Simulation summary

Calculations on InCu2SiS4 in I-42m with PET-MAD-S 1.6 (machine-learned potential) yield an energy of formation of -0.54 eV/atom. Calculations on Sc5Mg2Ir2Pd in P4/mbm with DFT-r2SCAN yield a mean Bader basin volume (Sc) of 13.1 Å³, a mean Bader basin volume (Mg) of 15.9 Å³, a mean Bader basin volume (Ir) of 38.4 Å³ and a mean Bader basin volume (Pd) of 32.8 Å³. Calculations on MgNiGa in Imma with DFT-r2SCAN yield an elastic constant (C44) of 78.0 GPa, an elastic constant (C55) of 72.9 GPa and an elastic constant (C66) of 50.1 GPa. With DFT-r2SCAN, we obtain for CaBe2As2 in P-3m1 a rms displacement at 298 K (Ca, c) of 0.089 Å, a rms displacement at 298 K (Ca, perpendicular to c) of 0.085 Å, a rms displacement at 298 K (Be, c) of 0.098 Å, a rms displacement at 298 K (Be, perpendicular to c) of 0.097 Å, a rms displacement at 298 K (As, c) of 0.076 Å and a rms displacement at 298 K (As, perpendicular to c) of 0.075 Å. Calculations on Y2IrSi3 in Fmmm with DFT-r2SCAN yield a states at Fermi level with spin-orbit coupling of 0.28 per eV per atom and a cohesive energy with spin-orbit coupling of 5.75 eV/atom. Calculations on a Zr-for-Nb substitution in NbMoRu6 in P4/mmm (sublattice concentration 1/4) with r²SCAN+SOC yield a density of states within about 0.4 eV of the Fermi level of 1.034 states/eV per atom. With DFT-r2SCAN, we obtain for MnPt2Zn8 in Immm a shear modulus of 32.4 GPa, a Young's modulus of 89.1 GPa, a Poisson ratio of 0.37, a density of 10.1 g/cm³, a hydrostatic bulk modulus of 116 GPa and a universal anisotropy index of 6.7. With r²SCAN+rVV10, we obtain for amorphous C35Si35B30 at 2.308 g/cm³ (remark: a learned potential made the glass) an electronic dielectric constant of 11.3 and a static dielectric constant of 15.7. Calculations on Ca2Mg5Si8O22(OH)2 in C2/m with DFT-r2SCAN yield an elastic constant (C46) of 1.7 GPa. With DFT-r2SCAN, we obtain for Ti2MoB2 in P4/mbm an elastic constant (C11) of 467 GPa, an elastic constant (C12) of 128 GPa, an elastic constant (C13) of 117 GPa, an elastic constant (C33) of 401 GPa, an elastic constant (C44) of 167 GPa and an elastic constant (C66) of 158 GPa. Calculations on Y2InN in P63/mmc with DFT-PBEsol yield a volume of 20.6 Å³/atom. With r²SCAN+U+rVV10, we obtain for RbPbCuCl5 in C2/c a field gradient Vzz (Rb) of 3.58 ×10²¹ V/m², a field gradient's asymmetry (Rb) of 0.91, a quadrupole coupling size (Rb) of 11.6 MHz, a highest NQR line (Rb) of 6.53 MHz, a field gradient Vzz (Pb) of -17.7 ×10²¹ V/m² and a field gradient's asymmetry (Pb) of 0.44. Calculations on ScGaAl in Immm with DFT-r2SCAN yield a states at the Fermi level of 0.36 per eV per atom. With r²SCAN+rVV10, we obtain for ordered W0.5Mo0.5Se1.5S0.5 in P3m1 an elastic constant (C11) of 207 GPa, an elastic constant (C12) of 47.6 GPa, an elastic constant (C13) of 11.0 GPa, an elastic constant (C33) of 48.9 GPa, an elastic constant (C44) of 15.9 GPa and an elastic constant (C14) of 0.0 GPa. Calculations on BaGe4O9 in P321 with DFT-HSE06 yield an energy of formation of -1.98 eV/atom. With DFT-r2SCAN, we obtain for rhombohedral perovskite LaCuO3(10-14) (O termination above LaCuO) a moment within spheres of topmost atoms (Cu) of 0.21 μB.